Simulation summary

Calculations on ordered Ba0.5Sr0.5AuSb (P-3m1) with r2SCAN+rVV10 yield a real relative permittivity (n² − k²) at 633 nm of 17 and an imaginary permittivity ε″ at 633 nm of 17.
With r2SCAN meta-GGA, we obtain for CaMgAl3 intermetallic (I-4m2) a real relative permittivity (n² − k²) at 633 nm of 3.1 and an imaginary permittivity ε″ at 633 nm of 34.
Calculations on NbPN3 (Amm2) with r2SCAN meta-GGA yield a real relative permittivity (n² − k²) at 633 nm of 8.9 and an imaginary permittivity ε″ at 633 nm of 3.3.
With r2SCAN meta-GGA, we obtain for Cr5Ir intermetallic (Cmmm) a real relative permittivity (n² − k²) at 633 nm of 3.2 and an imaginary permittivity ε″ at 633 nm of 25.
Calculations on the lanthanum iridium boride La2Ir5B4 (Fmmm) with r2SCAN meta-GGA yield a real relative permittivity (n² − k²) at 633 nm of 9.0 and an imaginary permittivity ε″ at 633 nm of 24.
Calculations on Y2Zn5Al3 (Ibam) with r2SCAN meta-GGA yield a real relative permittivity (n² − k²) at 633 nm of 1.0 and an imaginary permittivity ε″ at 633 nm of 19.
Calculations on Ag2Sb3Te3Se2 (I4/mmm) with r2SCAN+rVV10 yield a real relative permittivity (n² − k²) at 633 nm of -4.1 and an imaginary permittivity ε″ at 633 nm of 15.
With r2SCAN meta-GGA, we obtain for ScPdCuZn intermetallic (F-43m) a real relative permittivity (n² − k²) at 633 nm of -7.2 and an imaginary permittivity ε″ at 633 nm of 3.7.